DFT results

- LiNi2P3O10 [P21/m]: r2SCAN+U P–O nearest-neighbor distance 1.50 Å, Li–O nearest-neighbor distance 1.99 Å, Ni–O nearest-neighbor distance 2.05 Å
- Cs2CaPuO6 [Fm-3m]: r²SCAN Pu–O nearest-neighbor distance 1.98 Å, Ca–O nearest-neighbor distance 2.44 Å, Cs–O nearest-neighbor distance 3.13 Å
- ZrCl [P-3m1]: r2SCAN+rVV10 Zr–Cl nearest-neighbor distance 2.63 Å
- C7H7N13O7 [P-1]: r2SCAN+rVV10 H–O nearest-neighbor distance 0.97 Å, H–N nearest-neighbor distance 1.02 Å, O–N nearest-neighbor distance 1.23 Å, C–N nearest-neighbor distance 1.31 Å, smallest carbon–carbon separation d_min 1.40 Å
- Ca3Au2Ga4 [C2/m]: r²SCAN smallest gallium–gallium separation d_min 2.59 Å, Au–Ga nearest-neighbor distance 2.62 Å, Ca–Ga nearest-neighbor distance 3.04 Å
- Ba2AlMoO6 [I4/mmm]: r2SCAN+U Mo–O nearest-neighbor distance 1.92 Å, Al–O nearest-neighbor distance 1.95 Å, Ba–O nearest-neighbor distance 2.80 Å
- Sc5Hf [Amm2]: r²SCAN Sc–Hf nearest-neighbor distance 3.20 Å, smallest scandium–scandium separation d_min 3.21 Å
- Mg2Si [Pnma]: r²SCAN Mg–Si nearest-neighbor distance 2.64 Å
- TiNbC [P3m1]: r²SCAN Ti–C nearest-neighbor distance 2.13 Å, Nb–C nearest-neighbor distance 2.19 Å
- Mg3MnRh4 [Pmmm]: r²SCAN Mn–Rh nearest-neighbor distance 2.60 Å, Mg–Rh nearest-neighbor distance 2.66 Å
- Ca2Ag6Ga3 [P-62m]: r²SCAN Ag–Ga nearest-neighbor distance 2.56 Å, Ca–Ag nearest-neighbor distance 3.11 Å
- Mg3IrGa3 [C2/m]: r²SCAN Ir–Ga nearest-neighbor distance 2.45 Å, smallest gallium–gallium separation d_min 2.54 Å, Mg–Ga nearest-neighbor distance 2.72 Å, Mg–Ir nearest-neighbor distance 2.77 Å
- YBiRu2O7 [Imma]: r²SCAN Ru–O nearest-neighbor distance 1.99 Å, Y–O nearest-neighbor distance 2.18 Å, Bi–O nearest-neighbor distance 2.26 Å
- Cu5Sn [Cmmm]: r²SCAN smallest copper–copper separation d_min 2.50 Å, Cu–Sn nearest-neighbor distance 2.67 Å
- Ca3YZr2N6 [C2/m]: r²SCAN Zr–N nearest-neighbor distance 2.26 Å, Y–N nearest-neighbor distance 2.38 Å, Ca–N nearest-neighbor distance 2.43 Å
- LaMgGeBr [R-3m]: r2SCAN+rVV10 Mg–Ge nearest-neighbor distance 2.74 Å, La–Ge nearest-neighbor distance 3.04 Å, La–Br nearest-neighbor distance 3.12 Å
- K2NaVOF5 [I4mm]: r2SCAN+U V–O nearest-neighbor distance 1.64 Å, V–F nearest-neighbor distance 1.93 Å, Na–F nearest-neighbor distance 2.21 Å, K–F nearest-neighbor distance 2.85 Å
- Ba4YMn3O12 [R-3m]: r2SCAN+U Mn–O nearest-neighbor distance 1.83 Å, Y–O nearest-neighbor distance 2.20 Å, Ba–O nearest-neighbor distance 2.84 Å
- HfBi [Pmmn]: r2SCAN+rVV10 Hf–Bi nearest-neighbor distance 3.04 Å
- La7SbS5 [Cmcm]: r2SCAN+rVV10 La–S nearest-neighbor distance 2.86 Å, La–Sb nearest-neighbor distance 3.20 Å
- Fr3TlO2 [P21/m]: r2SCAN+rVV10 Tl–O nearest-neighbor distance 2.22 Å, Fr–O nearest-neighbor distance 2.90 Å
- BiO2 [Pnna]: r²SCAN Bi–O nearest-neighbor distance 2.09 Å
- C6H5Ag2BrO5S [P21/c]: r2SCAN+rVV10 H–O nearest-neighbor distance 0.98 Å, H–C nearest-neighbor distance 1.08 Å, C–O nearest-neighbor distance 1.32 Å, smallest carbon–carbon separation d_min 1.38 Å, O–S nearest-neighbor distance 1.46 Å, C–Br nearest-neighbor distance 1.90 Å
- NaTa3N5 [Cmcm]: r²SCAN Ta–N nearest-neighbor distance 2.00 Å, Na–N nearest-neighbor distance 2.46 Å
- melilite-type Ba2ZnGe2O7: r²SCAN Ge–O nearest-neighbor distance 1.72 Å, Zn–O nearest-neighbor distance 1.97 Å, Ba–O nearest-neighbor distance 2.67 Å
- Ag4Br2Cl5 [P-1]: r2SCAN+rVV10 Ag–Cl nearest-neighbor distance 2.39 Å, Ag–Br nearest-neighbor distance 2.55 Å
- Ba12Au5In [Immm]: r²SCAN smallest gold–gold separation d_min 2.95 Å, Ba–Au nearest-neighbor distance 3.29 Å, Ba–In nearest-neighbor distance 3.82 Å
- LaMnC2 [Cc]: r²SCAN smallest carbon–carbon separation d_min 1.40 Å, Mn–C nearest-neighbor distance 2.00 Å, La–C nearest-neighbor distance 2.75 Å
- HfFeRuSn [F-43m]: r²SCAN Fe–Sn nearest-neighbor distance 2.74 Å, Hf–Fe nearest-neighbor distance 2.74 Å, Hf–Ru nearest-neighbor distance 2.74 Å
- Cu3V2O9(O2) [C2/m]: r²SCAN smallest oxygen–oxygen separation d_min 1.20 Å, V–O nearest-neighbor distance 1.65 Å, Cu–O nearest-neighbor distance 1.82 Å
- Na3Ca2BiO6 [Fddd]: r²SCAN Bi–O nearest-neighbor distance 2.13 Å, Ca–O nearest-neighbor distance 2.33 Å, Na–O nearest-neighbor distance 2.40 Å
- NbFeIrPt [I-4m2]: r²SCAN Fe–Ir nearest-neighbor distance 2.74 Å, Nb–Ir nearest-neighbor distance 2.74 Å, Nb–Pt nearest-neighbor distance 2.74 Å